Simulation summary

With r²SCAN, we obtain for MnPt5Sb in P4/mmm a total magnetic moment per formula unit of 4.63 Bohr magnetons.